First-principles data

With r2SCAN meta-GGA, we obtain for MgO₈P₂Sn (space group No. 12) a conduction-band Fröhlich electron–phonon coupling constant of 2.39, an electron polaron binding energy Ep of 174 meV, an electron polaron effective mass of 0.93 m_e and an average energy of the polar longitudinal-optic modes of 70 meV.